DFT results

With r2SCAN, we obtain for rhombohedral magnesium hafnium oxide Mg3Hf5O13 (R-3) a cell volume per atom of 11.5 Å³/atom.

With r2SCAN+rVV10, we obtain for triclinic C14H10CdN6S2 (P-1) a n(Cd 4d) per atom summed over filled states of 10, a Cd 4d-band center vs. VBM (occupied states) of -7.04 eV, a n(C 2p) per atom summed over filled states of 2.7, a C 2p-band center vs. VBM (occupied states) of -5.18 eV, a n(N 2p) per atom summed over filled states of 3.5 and a N 2p-band center vs. VBM (occupied states) of -3.83 eV.

Calculations on BaAl2Se4 (Cccm) with r2SCAN+rVV10 yield a B0 of 33 GPa.

Calculations on orthorhombic barium bismuth manganese telluride Ba2BiMnTe5 (Cmc2_1) with HSE06 yield a theoretical VBM–CBM gap of 0.00 eV.

With r2SCAN shifted to the HSE06 gap, we obtain for MgP4 (P21/c) a theoretical E_onset − Eg of 0.67 eV, a direct absorption onset at α = 10 μm⁻¹ of 2.83 eV, an absorption coefficient at 589 nm from direct transitions of 2.2 per μm and an ideal solar cell efficiency for a 0.5 μm thick absorber with direct absorption only of 19.2 %.

With r2SCAN, we obtain for a hole trapped by its own lattice distortion in CrVO4-type indium vanadate a polaron stabilization energy of 0.33 eV, a height of the level above the top of the valence band of 1.23 eV and a structural distortion energy ΔE_dist of 0.90 eV.

With SCAN, we obtain for tetragonal rubidium niobium oxide Rb3NbO4 (I-42m) (+3% equibiaxial strain in (100)) (remark: doubtful) a reciprocal of the direction-averaged inverse hole effective mass of 4.215 m_e.

With r2SCAN+rVV10, we obtain for GeSiTe3 (C2/m) a B0 of 22 GPa.

Calculations on Ba2SrAu (R3m) with r2SCAN yield a theoretical VBM–CBM gap of 0.00 eV.

Calculations on a Be dopant on a B site in orthorhombic RbNa2BO3 (Pmmn) with HSE06 (remark: further charges may be stable) yield a (−1/0) defect level above the top of the valence band of 1.34 eV and a (−1/0) defect level below the bottom of the conduction band of 3.51 eV.

Calculations on monoclinic indium zirconium titanium sulfide In2Zr2TiS6 (C2/m) with r2SCAN yield a n(In 5s) per atom summed over filled states of 1.7, an occupied In 5s band center relative to the Fermi level of -4.14 eV, a n(In 5p) per atom summed over filled states of 1.0, a n(Zr 4d) per atom summed over filled states of 2.7, a n(Ti 3d) per atom summed over filled states of 2.7 and an occupied Ti 3d band center relative to the Fermi level of -2.64 eV.

Calculations on rhombohedral platinum tin sulfide PtSn3S8 (R-3m) with r2SCAN+rVV10 yield an E_form of -0.51 eV atom⁻¹.

Calculations on cubic CdSe(100) with a Ba2In2O5(100) overlayer with r2SCAN+rVV10 yield a shortest interfacial contact distance of 2.07 Å.

Calculations on an O dopant on a Sb site in hexagonal strontium copper antimonide SrCuSb (P6_3/mmc) with r2SCAN+rVV10 with HSE06 band edges yield a no. of unpaired electrons for defect charge 0 of 1 and a no. of unpaired electrons for defect charge -1 of 0.00.

With r2SCAN, we obtain for trigonal gadolinium platinum chromium oxide GdPtCrO6 (P-31c) a DOS(EF) (with SOC) of 0.40 per eV per atom.

With r2SCAN+U, we obtain for trigonal KAg2FeV2O8 (P-3) a magnetization M of 0.00 μB per atom.